We ran r2SCAN on Al4TbSr (space group Pmma, No. 51) (remark: 4f moments left out) and found that its magnetic moment is 0.00 μB per formula unit.

We ran r2SCAN+D3 on full-Heusler GaVMn2 and found that its magnetic moment is 4.38 μB per formula unit.

We ran r2SCAN on Co2B (space group I4/mcm) and found that its magnetic moment is 2.66 μB per formula unit.

We ran r2SCAN on NiNaSbO4 (space group P2/c, No. 13) and found that its magnetic moment is 0.00 μB per formula unit.

When Cr3Rh7 (space group C2/m) is calculated with PBEsol (remark: not the ground state), the magnetic moment is 3.71 μB per formula unit.

When AlMnHo (space group Imma, No. 74) is calculated with r2SCAN (remark: 4f moments left out), the magnetic moment is 0.00 μB per formula unit.

We ran r2SCAN+rVV10 on Sr3Ge2As4 (space group P2_1/c, No. 14) and found that its magnetic moment is 0.00 μB per formula unit.

We ran r2SCAN+rVV10 on AuYF6 (space group P4/ncc, No. 130) and found that its magnetic moment is 0.00 μB per formula unit.

When Ti2MgO4 (space group I4_1/a, No. 88) is calculated with r2SCAN+U, the magnetic moment is 0.00 μB per formula unit.

We ran r2SCAN on Ag2NiZr (space group Cmcm, No. 63) and found that its magnetic moment is 0.00 μB per formula unit.

When Ga2InSe3 (space group P1, No. 1) is calculated with r2SCAN+rVV10, the magnetic moment is 0.00 μB per formula unit.

When Cs2SnS3 (space group C2/c) is calculated with r2SCAN, the magnetic moment is 0.00 μB per formula unit.

We ran r2SCAN+D4 on AcOI (space group P4/nmm, No. 129) and found that its magnetic moment is 0.00 μB per formula unit.

When HfRaN2 (space group Pna2_1, No. 33) is calculated with r2SCAN, the magnetic moment is 0.00 μB per formula unit.

We ran r2SCAN on DyInSe2 (space group R-3m) (remark: another spin order may be lower) and found that its magnetic moment is 4.79 μB per formula unit.

We ran r2SCAN+U on Li12Fe3Sn(HPO4)4(PO4)4 (space group P-1) (remark: the magnetic order is undecided) and found that its magnetic moment is 4.00 μB per formula unit.

When Sc2SbSe (space group Pmmn, No. 59) is calculated with r2SCAN, the magnetic moment is 0.00 μB per formula unit.

We ran r2SCAN on PtIrMn (space group P4mm, No. 99) and found that its magnetic moment is 0.00 μB per formula unit.

When CrAg2O2 (space group P-3m1, No. 164) is calculated with r2SCAN+rVV10, the magnetic moment is 2.76 μB per formula unit.

We ran r2SCAN on Y2TiAu6 (space group P6/mmm) (remark: another spin order may be lower) and found that its magnetic moment is 1.50 μB per formula unit.

When SnRa2O4 (space group I4/mmm, No. 139) is calculated with r2SCAN, the magnetic moment is 0.00 μB per formula unit.

We ran r2SCAN on Ir5CoFe4 (space group Pmmm, No. 47) and found that its magnetic moment is 0.00 μB per formula unit.

We ran r2SCAN on SiB4CO6 (space group F-43m, No. 216) and found that its magnetic moment is 0.00 μB per formula unit.

When Sn4PdNi2 (space group C2/m, No. 12) is calculated with r2SCAN, the magnetic moment is 0.00 μB per formula unit.